{"compound": "KLuMo2O8", "space_group": "No. 164", "method": "r2SCAN", "magnetic moment [μB per formula unit]": 0.00}
{"compound": "FePdCu2", "space_group": "No. 99", "method": "PBEsol+SOC", "remark": "another spin order may be lower", "total spin moment [μB per formula unit]": 2.98}
{"compound": "CoVO3", "space_group": "No. 9", "method": "r2SCAN+U", "total magnetic moment [μB per formula unit]": 2.0}
{"compound": "Ta2NbO8", "space_group": "No. 12", "method": "r2SCAN", "magnetic moment per formula unit [μB]": 0.00}
{"compound": "Zr2TiO6", "space_group": "No. 14", "method": "r2SCAN+rVV10", "magnetic moment per formula unit [μB]": 0.00}
{"compound": "Fe6SnSi", "space_group": "No. 123", "method": "r2SCAN", "net moment [μB/formula unit]": 15.13}
{"compound": "Zr3NiO", "space_group": "No. 63", "method": "PBEsol", "net moment [μB/formula unit]": 0.00}
{"compound": "Bi4Fe2O9", "space_group": "No. 7", "method": "r2SCAN+U", "total magnetic moment per formula unit [μB]": 0.00}
{"compound": "Tl2PbInCl5", "space_group": "C2", "method": "optB86b-vdW", "total magnetic moment [μB per formula unit]": 0.00}
{"compound": "AuNdO2", "space_group": "No. 166", "method": "HSE06", "remark": "another spin order may be lower", "magnetic moment per formula unit [μB]": 3.0}
{"compound": "K14Mg13ZnH16F26", "space_group": "P-42m", "method": "r2SCAN", "magnetic moment per formula unit [μB]": 0.00}
{"compound": "SrCaYRuO6", "space_group": "No. 7", "method": "r2SCAN", "total spin moment [μB/formula unit]": 0.00}
{"compound": "Pd3Te2", "space_group": "No. 63", "method": "r2SCAN", "total spin moment [μB/formula unit]": 0.00}
{"compound": "NaAg2LuF8", "space_group": "No. 97", "method": "r2SCAN", "total spin moment [μB/formula unit]": 0.00}
{"compound": "Mo2NH", "space_group": "No. 141", "method": "r2SCAN", "total magnetic moment [μB per formula unit]": 0.00}
{"compound": "YFe2Ga", "space_group": "No. 51", "method": "r2SCAN", "total magnetic moment per formula unit [μB]": 4.27}